First-principles data

## Sc3Cu2Au (space group P-3m1)
r2SCAN results
electrons per atom (filled shells, Sc 3d): 1.9
band centre from the Fermi level (filled shells, Sc 3d): -2.04 eV
electrons per atom (filled shells, Cu 3d): 9.7
band centre from the Fermi level (filled shells, Cu 3d): -3.24 eV
electrons per atom (filled shells, Au 5d): 9.5
band centre from the Fermi level (filled shells, Au 5d): -5.49 eV

## paramontroseite VO2 (space group Pnma), +1.8% shear strain between [001] and [100]
LDA results
density of states within about 0.4 eV of the Fermi level: 0.612 states/eV per atom
spin polarisation near the Fermi level: 64.09 %
largest spin moment on one atom: 0.976 μB

## MgZrBi (space group P4/nmm)
r²SCAN, for the best-conducting or the mean polarisation results
remark: above a zero of ε1 at 0.76 eV that is too damped to count
energy of the lowest plasmon for the best-conducting or the mean polarisation: 15.41 eV

## ordered La3BiTe0.5Se1.5 (space group C2/m)
r²SCAN+rVV10 results
resistivity times mean free path along worst axis: 31.9 ×10⁻¹⁶ Ω m²